DFT results

borcarite (Ca4Mg[B4O6(OH)6](CO3)2) was studied in r2SCAN+rVV10, where its band gap pressure coefficient equals 165 meV/GPa, its calculated volume deformation potential of the band gap a_V equals -10.7 eV, its calculated dE_g^dir/d ln V equals -9.77 eV and its bulk modulus equals 65.0 GPa. Within r2SCAN, Ga2Cu2Ni2TiHf [P-4m2, tetragonal] is found to have a first-neighbor distance r(Cu–Ga) of 2.54 Å, a first-neighbor distance r(Ti–Cu) of 2.54 Å, a first-neighbor distance r(Ni–Ga) of 2.55 Å, a first-neighbor distance r(Ti–Ni) of 2.55 Å and a first-neighbor distance r(Hf–Ni) of 2.64 Å. The (011) surface of Ra3Sn [Pnma] was studied in r2SCAN, where its E_vac − E_F equals 2.29 eV. Al5Co2 [P63/mmc, hexagonal] (at 300 kelvin) was studied in r2SCAN, where its frequency at 50% cumulative lattice thermal conductivity equals 95 cm⁻¹ and its frequency at 90% cumulative lattice thermal conductivity equals 203 cm⁻¹. Within HSE06, KTlBeF6 [P21/m] is found to have a calculated E_gap of 5.36 eV. Ca3Fe2TiO8 [P21] was studied in r2SCAN+U, where its m_h* along b equals 0.88 m0 and its hole mass along the a-axis equals 1.5 m0. AlMgNa2F7 weberite was studied in r2SCAN, where its m_h* along b equals 5.5 m0 and its hole mass along the a-axis equals 7.2 m0. Zn17ZrLa [R3m, rhombohedral] was studied in r2SCAN, where its elastic stiffness C11 equals 185 GPa, its elastic stiffness C12 equals 61.0 GPa, its elastic stiffness C13 equals 49.8 GPa, its elastic stiffness C33 equals 197 GPa, its elastic stiffness C44 equals 63.7 GPa and its elastic stiffness C14 equals -0.7 GPa.